DFT results

Compound & Space group & Method & Result \\
\hline
CoPd2Al3 & P4/mmm & PBEsol+DMFT & electronic specific-heat coefficient γ 14.802 mJ/(mol K²) \\
Zr2V3Ni & P63/mmc & r2SCAN & energy above the hull (EAH) 27 meV per atom; cohesive energy (E_coh) 5.13 eV/atom; electronic DOS g(E_F) 0.78 per eV per atom; unrenormalized Sommerfeld coefficient γ_0 11.04 mJ/(mol K²); density 6.85 g cm⁻³ \\
LaBi2 & Cmcm & r2SCAN+rVV10 & energy above the hull (EAH) 11 meV per atom; cohesive energy (E_coh) 3.98 eV/atom; electronic DOS g(E_F) 0.43 per eV per atom; unrenormalized Sommerfeld coefficient γ_0 3.06 mJ/(mol K²); density 9.68 g cm⁻³; E_form (SOC) -0.883 eV/atom \\
Sc4PdZn3 & P4/mmm & a learned potential, harmonic, at constant volume, without any electrons' part, on a structure that the potential relaxed and DFT didn't & harmonic vibrational heat capacity at T = 298 K using a machine-learning force field (MLFF) 189.6 J/(mol K) \\
LaPt3B & P4mm & r2SCAN & energy above the hull (EAH) 0.0 meV per atom; cohesive energy (E_coh) 6.41 eV/atom; electronic DOS g(E_F) 0.11 per eV per atom; unrenormalized Sommerfeld coefficient γ_0 1.35 mJ/(mol K²); density 14.55 g cm⁻³; E_form (SOC) -0.937 eV/atom \\
YMg2Zn10 & Fmmm & r2SCAN & energy above the hull (EAH) 95 meV per atom; cohesive energy (E_coh) 1.87 eV/atom; electronic DOS g(E_F) 0.22 per eV per atom; unrenormalized Sommerfeld coefficient γ_0 6.8 mJ/(mol K²); density 6.20 g cm⁻³ \\
Y2RuZn2 & Immm & r2SCAN & energy above the hull (EAH) 41 meV per atom; cohesive energy (E_coh) 3.87 eV/atom; electronic DOS g(E_F) 0.61 per eV per atom; unrenormalized Sommerfeld coefficient γ_0 7.20 mJ/(mol K²); density 6.75 g cm⁻³ \\
Mg3Pd2Sn & P4/mmm & r2SCAN & energy above the hull (EAH) 43 meV per atom; cohesive energy (E_coh) 3.28 eV/atom; electronic DOS g(E_F) 0.34 per eV per atom; unrenormalized Sommerfeld coefficient γ_0 4.80 mJ/(mol K²); density 6.13 g cm⁻³; E_form (SOC) -0.516 eV/atom \\